Calculated properties

- AgCs2S8U3 (Cm): r²SCAN+rVV10 saturation magnetization 0.13 T, P(E_F) 100 %
- Co2GaGe (Fm-3m): r2SCAN saturation magnetization 0.36 T, P(E_F) 27 %
- CaMnO48P12Ti8 (R-3): r²SCAN+U saturation magnetization 0.065 T
- CeCsS4Si (Pnma): r²SCAN+rVV10 saturation magnetization 0.061 T
- L10 FeGaNi2: r2SCAN saturation magnetization 1.04 T, P(E_F) -71 %; vs measured: FeGaNi2 (orthorhombic martensite): saturation moment per atom 0.792 μB (5 K)
- CaBi2InO6 (R3): r2SCAN saturation magnetization 0.079 T
- Rb2BeVS4 (Fddd): r²SCAN+rVV10 saturation magnetization 0.056 T, P(E_F) 100 %
- Ni2PtRh (I4/mmm): r2SCAN saturation magnetization 0.70 T, P(E_F) -65 %
- FMo2O3 (Cmcm): r²SCAN+U saturation magnetization 0.79 T, P(E_F) 100 %
- Ba5Nb3O15Sr2 (I4): r2SCAN saturation magnetization 0.030 T, P(E_F) -96 %
- CoRh2IrO8 (P2/m): r²SCAN+U saturation magnetization 0.047 T, P(E_F) -25 %
- AgCs3F7 (P4/mbm): r2SCAN saturation magnetization 0.052 T, P(E_F) 85 %